First-principles data

Task: estimate the r2SCAN+U result for Li3MnSiO4(CO3) (P21/m).
Answer: formation energy relative to the convex hull 42 meV atom⁻¹ and ρ 2.91 g cm⁻³

Task: estimate the DFT (PBEsol) result for YIn2GaN4 (yttrium indium gallium nitride) (No. 111) (lattice fixed to that of YScIn2N4).
Answer: calculated band gap Eg 0.50 eV

Q: What does r2SCAN+rVV10 give for RbMnSbTe3 (P21/m)?
A: The unsigned quadrupole coupling constant (QCC) of Mn is 7.89 MHz, the Mn NQR frequency ν_NQR (highest line) is 2.36 MHz, the antimony electric field gradient (Vzz) is -5.87 ×10²¹ V/m², the quadrupole asymmetry parameter for antimony is 0.05, the unsigned quadrupole coupling constant (QCC) of Sb is 77.1 MHz and the Sb NQR frequency ν_NQR (highest line) is 23.1 MHz.

Task: estimate the r2SCAN meta-GGA result for a S atom occupying a C lattice site (S_C) (next to 3 Nb, 1 Ta and 2 Ti) in TiNb4TaC6 (titanium niobium tantalum carbide) (No. 1) (substituted fraction x = 1/18).
Answer: length of lattice vector a 3.171 Å, b-axis length 6.358 Å, unit-cell parameter c 7.114 Å, ⟨dNN⟩ (dopant site, 6-fold coordination) 2.448 Å and volume change per atom 2.536 %

Q: What does r2SCAN meta-GGA give for Sr2LaPuO6 (strontium lanthanum plutonium oxide) (No. 14)?
A: The formation energy relative to the convex hull is 5 meV atom⁻¹, the cohesive energy per atom is 6.08 eV per atom, the ρ is 6.72 g cm⁻³ and the energy of formation including the spin-orbit interaction is -3.337 eV per atom.

Task: estimate the r2SCAN meta-GGA result for intermetallic Sr2Au3In4Sn (No. 115).
Answer: D(EF) with spin-orbit interaction 0.40 per eV per atom

Task: estimate the r2SCAN+rVV10 with HSE06 band edges result for tetragonal MoO2(101) deposited on AlGaN2(100) [wurtzite (11-20)] (remark: this method failed a lab check: a barrier's change between two metals on one substrate).
Answer: n-type SBH 1.69 eV and p-type SBH 2.70 eV

Task: estimate the r2SCAN meta-GGA result for ZnBeO2 (zinc beryllium oxide) (No. 122).
Answer: αe 1.28, electron polaron binding energy 114 meV, electron polaron effective mass 0.49 m_e, hole Fröhlich coupling constant 2.93, Eb (hole polaron) 268 meV and average LO phonon energy 87 meV

Q: What does r2SCAN+rVV10 give for InGaS3 (Cmc21) (at 600 K)?
A: The lattice thermal conductivity along the a axis within a single 100 nm grain is 2.7 W m-1 K-1, the b-axis κph within one 100 nm crystallite is 0.45 W m-1 K-1 and the lattice thermal conductivity along the c axis within a single 100 nm grain is 2.0 W m-1 K-1.

Q: What does HSE06 hybrid DFT give for an interstitial H atom (H_i) in 4H-SiC (No. 186)?
A: The charge-state transition level (-1/+1) referenced to the VBM is 1.77 eV and the charge-state transition level (-1/+1) under the CBM is 1.37 eV.

Task: estimate the HSE06+SOC result for LaCoC2 (lanthanum cobalt carbide) (No. 9).
Answer: intrinsic electrical conductivity divided by the relaxation time at room temperature 0.014 ×10¹⁸ per Ω m s, intrinsic electrical conductivity divided by the relaxation time at 600 K 0.66 ×10¹⁸ per Ω m s and intrinsic electrical conductivity divided by the relaxation time at 900 K 2.8 ×10¹⁸ per Ω m s

Q: What does r2SCAN with HSE06 band edges give for a Se-site vacancy (V_Se) in ordered BeTe0.75Se0.25 (No. 115)?
A: The ZPL (h⁺ capture at q = +1) is 1.36 eV, the relaxation energy for hole capture in charge state +1 is 0.48 eV, the mean phonon energy ħω for hole capture at q = +1 is 38 meV, the lower limit of the Huang-Rhys parameter for hole capture at q = +1 is 12.8, the classical barrier for nonradiative hole capture in charge state +1 is 0.39 eV and the emission maximum assuming radiative hole capture by a center of charge +1 is 0.87 eV.

Task: estimate the r2SCAN meta-GGA result for Y4NiCu3 (Pmm2).
Answer: plasma frequency ωp 3.62 eV, root mean square (RMS) electron velocity on the Fermi surface 3.89 ×10⁵ m/s, product of electrical resistivity ρ and carrier mean free path λ 15.5 ×10⁻¹⁶ Ω m², plasma frequency along the direction where it is lowest 2.72 eV, largest principal plasma frequency 4.02 eV and product of bulk resistivity and mean free path (ρ0λ) along the optimal axis 12.2 ×10⁻¹⁶ Ω m²

Task: estimate the r2SCAN+SOC result for free holes in OsSbSe (No. 14) (remark: The undoped crystal's own electrons and holes change the coefficient by 10 μV/K or more up to 10¹⁸ per cm³ at 900 K, and the second set's often at heavier doping and lower temperature too. Those values hang on the gap, and on giving electrons and holes the same relaxation time. r2SCAN usually makes a gap too narrow. HSE06 gives these bands a gap of 1.63 eV).
Answer: (PF/τ)_max (300 K) 20 ×10¹⁰ W/(m K² s), (PF/τ)_max (600 K) 35 ×10¹⁰ W/(m K² s) and (PF/τ)_max (900 K) 39 ×10¹⁰ W/(m K² s)

Q: What does r2SCAN meta-GGA give for Ba2PdO3 (barium palladium oxide) (No. 71)?
A: The shear modulus is 47 GPa and the elastic modulus is 122 GPa.

Task: estimate the r2SCAN+rVV10 result for intermetallic SrNiIr (No. 74).
Answer: magnetic moment 0.10 Bohr magnetons per atom